First-principles data

formula  space group  case  functional  remark  result  measured
Ir2Co2NiAl5  P2/m  -  PBEsol+DMFT  -  electronic heat capacity coefficient γ 11.42 mJ/(mol K²)  -
AuCa₈Rh₂  #8  -  DFT (r2SCAN)  -  energy above hull 62 meV/atom; cohesive energy 3.15 eV/atom; states at Fermi level 0.51 per eV per atom; unenhanced Sommerfeld coefficient 13.3 mJ/(mol K²); density 3.63 g/cm³; formation energy with spin-orbit coupling -0.339 eV/atom  -
ScSiV  #129  -  PBEsol+DMFT  -  electronic heat capacity coefficient γ 13.515 mJ/(mol K²)  -
Co₂NiSi₂  #160  -  PBEsol+DMFT  -  electronic heat capacity coefficient γ 7.215 mJ/(mol K²)  -
a-Si₀.₇₇Sr₀.₁₄Mg₀.₀₉O₁.₇₇  -  -  r2SCAN+rVV10  a learned potential made the glass  vibrational entropy at 300 K 1.91 k_B per atom; zero-point energy 96.6 meV/atom  -
hexagonal NNi₃  -  -  PBEsol+DMFT  -  electronic heat capacity coefficient γ 8.080 mJ/(mol K²)  -
Fe2RhSe4  C2/m  -  r2SCAN+rVV10  -  energy above hull 99 meV/atom; cohesive energy 4.13 eV/atom; states at Fermi level 0.42 per eV per atom; unenhanced Sommerfeld coefficient 6.93 mJ/(mol K²); density 6.48 g/cm³  -
Ag5SiTe6  C2/m  -  r2SCAN+rVV10  -  energy above hull 52 meV/atom; cohesive energy 3.00 eV/atom; states at Fermi level 0.44 per eV per atom; unenhanced Sommerfeld coefficient 12.5 mJ/(mol K²); density 7.58 g/cm³; formation energy with spin-orbit coupling -0.021 eV/atom  -
CRu₂  #58  -  PBEsol+DMFT  -  electronic heat capacity coefficient γ 8.724 mJ/(mol K²)  -
Ni₉TiV₂  #123  -  DFT (r2SCAN)  -  energy above hull 55 meV/atom; cohesive energy 4.91 eV/atom; states at Fermi level 0.77 per eV per atom; unenhanced Sommerfeld coefficient 21.7 mJ/(mol K²); density 8.42 g/cm³  -
Ga₄Pt₂Sc  #166  -  PET-MAD corrected by r2SCAN, by thermodynamic integration  -  melting point by a potential corrected by DFT 1059 K; heat of fusion by a potential corrected by DFT 109.9 kJ/mol; change of volume on melting by a potential corrected by DFT 5.1 %  -
hexagonal NbSi₂  -  -  r2SCAN with the coupling to phonons  -  Sommerfeld coefficient γ in r2SCAN, with any correction for spin-orbit coupling 3.14 mJ/(mol K²)  Sommerfeld coefficient = 3.45 mJ/(mol K²) (low-temperature specific heat)
GaIn₂Mg₈  #71  -  DFT (r2SCAN)  -  energy above hull 31 meV/atom; cohesive energy 2.03 eV/atom; states at Fermi level 0.31 per eV per atom; unenhanced Sommerfeld coefficient 7.9 mJ/(mol K²); density 3.38 g/cm³  -
Be3N2  Ia-3  -  DFT (r2SCAN)  -  vibrational entropy (50 K) 0.0 J/(mol K); vibrational entropy (100 K) 1.5 J/(mol K); vibrational entropy (200 K) 13.0 J/(mol K); vibrational entropy (298 K) 32.0 J/(mol K); vibrational entropy (600 K) 91.0 J/(mol K); vibrational entropy (1000 K) 147.0 J/(mol K)  standard entropy = 33.4 J/(mol K) (298 K)
ordered GaP₀.₆As₀.₄  #119  -  DFT (r2SCAN)  -  lowest optical phonon at the zone centre (negative if imaginary) 64.84 cm⁻¹; mean linear thermal expansion coefficient at 300 K 5.014 10⁻⁶/K; mean Grüneisen parameter at 300 K 0.703; heat capacity at constant pressure at 300 K 44.78 J/(mol K); entropy at 298.15 K 57.52 J/(mol K)  -
RuCo2Al  Fm-3m  (110) surface, 4.1 Å film  PBEsol+DMFT  -  electronic heat capacity coefficient γ 60.00 mJ/(mol K²)  -
LaMgSi₂  #141  -  DFT (r2SCAN)  -  isochoric heat capacity (50 K) 19.6 J/(mol K); isochoric heat capacity (100 K) 52.0 J/(mol K); isochoric heat capacity (200 K) 81.2 J/(mol K); isochoric heat capacity (298 K) 90.4 J/(mol K); isochoric heat capacity (600 K) 97.2 J/(mol K); isochoric heat capacity (1000 K) 98.8 J/(mol K)  -
CoCuGe₂La  #119  -  DFT (r2SCAN)  -  energy above hull 20 meV/atom; cohesive energy 4.61 eV/atom; states at Fermi level 0.33 per eV per atom; unenhanced Sommerfeld coefficient 3.85 mJ/(mol K²); density 7.54 g/cm³  -
CaGaZn₃  #107  -  DFT (r2SCAN)  -  energy above hull 21 meV/atom; cohesive energy 2.20 eV/atom; states at Fermi level 0.39 per eV per atom; unenhanced Sommerfeld coefficient 4.55 mJ/(mol K²); density 5.45 g/cm³  -
a-Si₀.₅₉Al₀.₄₁OxNy (N/(N+O) = 0.47)  -  -  r2SCAN+rVV10  a learned potential made the glass  vibrational entropy at 300 K 1.42 k_B per atom; zero-point energy 103 meV/atom  -
BaIn₂Mg₃  #12  -  DFT (r2SCAN)  -  energy above hull 16 meV/atom; cohesive energy 2.33 eV/atom; states at Fermi level 0.48 per eV per atom; unenhanced Sommerfeld coefficient 6.84 mJ/(mol K²); density 4.18 g/cm³  -
HfNbS₆Sn  #163  -  PBEsol+DMFT  -  electronic heat capacity coefficient γ 4.995 mJ/(mol K²)  -
Al₅Co  #51  -  DFT (r2SCAN)  -  energy above hull 79 meV/atom; cohesive energy 3.96 eV/atom; states at Fermi level 0.28 per eV per atom; unenhanced Sommerfeld coefficient 3.96 mJ/(mol K²); density 3.49 g/cm³  -
Ag₃Te₄V  #215  -  DFT (PBEsol)  -  mean linear thermal expansion coefficient at 300 K 9.237 10⁻⁶/K; mean Grüneisen parameter at 300 K 0.463; heat capacity at constant pressure at 300 K 192.72 J/(mol K); entropy at 298.15 K 349.28 J/(mol K)  -
Ti5AlSb2  I4/mcm  -  DFT (r2SCAN)  -  vibrational entropy (50 K) 16.0 J/(mol K); vibrational entropy (100 K) 64.0 J/(mol K); vibrational entropy (200 K) 159.2 J/(mol K); vibrational entropy (298 K) 228.8 J/(mol K); vibrational entropy (600 K) 361.6 J/(mol K); vibrational entropy (1000 K) 461.6 J/(mol K)  -
Ga₂Nb₃Tc₄  #139  -  r2SCAN, harmonic  -  ratio of the lowest phonon gap's upper edge to its lower (1 if there is no gap) by r2SCAN 1; zero-point energy by r2SCAN 35.0 meV per atom; vibrational entropy at 298 K by r2SCAN 262.8 J/(mol K)  -
Sr6CaY2Cu6Ga3O21  Cc  -  DFT (r2SCAN)  -  energy above hull 3 meV/atom; cohesive energy 5.18 eV/atom; states at Fermi level 0.09 per eV per atom; unenhanced Sommerfeld coefficient 8.2 mJ/(mol K²); density 5.54 g/cm³  -
HoNbO4  C2/c  -  DFT (r2SCAN)  -  isochoric heat capacity (50 K) 18.0 J/(mol K); isochoric heat capacity (100 K) 48.6 J/(mol K); isochoric heat capacity (200 K) 90.6 J/(mol K); isochoric heat capacity (298 K) 113.4 J/(mol K); isochoric heat capacity (600 K) 138.0 J/(mol K); isochoric heat capacity (1000 K) 145.2 J/(mol K)  -
AlMn₈Ti₇  #221  double counting: fixed, bands: r2scan, kelvin: 600  r2SCAN+DMFT at 600 K with a fixed double counting  -  magnetic ions' share of the states at the poorer edge of the gap by DMFT, taken as 0 if there is no gap or a wide band sets it 0.00 %; electronic heat capacity coefficient by DMFT 98 mJ/(mol K²)  -
Ga₃SiSr₂Zn₄  #115  -  DFT (r2SCAN)  -  energy above hull 54 meV/atom; cohesive energy 2.63 eV/atom; states at Fermi level 0.36 per eV per atom; unenhanced Sommerfeld coefficient 8.4 mJ/(mol K²); density 5.63 g/cm³  -
AlMn₂Y  #26  -  DFT (r2SCAN)  -  energy above hull 48 meV/atom; cohesive energy 3.79 eV/atom; states at Fermi level 0.30 per eV per atom; unenhanced Sommerfeld coefficient 2.80 mJ/(mol K²); density 4.89 g/cm³  -
NbRu₄Ti₃  #47  -  DFT (r2SCAN)  -  energy above hull 14 meV/atom; cohesive energy 6.40 eV/atom; states at Fermi level 0.32 per eV per atom; unenhanced Sommerfeld coefficient 6.08 mJ/(mol K²); density 9.01 g/cm³  -